SrHf2N3 (Immm, no. 71); r2SCAN; unit cell volume 175.4 Å³; number of formula units Z 2
Sc5Si2S3 (C2/m, no. 12); r2SCAN; unit cell volume 378.0 Å³; number of formula units Z 2; volume per atom 18.90 Å³
Sc3InGa2N6 (Cm, no. 8); PBEsol; unit cell volume (Z = 2) 259.1 Å³
Ta4NbMo5 (P4/mmm, no. 123); PBEsol; unit cell volume 163.2 Å³; number of formula units Z 1
chalcopyrite CdSiAs2; PET-OMAD-S+D3(BJ) (machine-learned potential); unit cell volume 368.0 Å³; number of atoms in the cell 16; volume per atom 23.00 Å³
Nb3TeI6Br (P3m1, no. 156); rev-vdW-DF2; unit cell volume 343.6 Å³; number of formula units Z 1
ordered Ga0.5Al0.5Bi (R3m, no. 160); PBEsol; unit cell volume (hexagonal axes, 12 atoms) 382.6 Å³; volume per atom 31.88 Å³
Sn3GeO4 (Pm, no. 6); r2SCAN+rVV10; unit cell volume 149.7 Å³; number of formula units Z 1; volume per atom 18.72 Å³
alpha-Zr; EAM (force field); unit cell volume (2 atoms) 46.37 Å³
spinel MnFe2O4 (Fd-3m, no. 227); r2SCAN+D3 (remark: D3 may have made this false); unit cell volume (56 atoms) 600.3 Å³
AuAsF4 (Cmmm, no. 65); r2SCAN+D3(BJ); unit cell volume 192.3 Å³; number of atoms in the cell 12
Pt2Sn3 (P6_3/mmc, no. 194); r2SCAN; unit cell volume (10 atoms) 215.9 Å³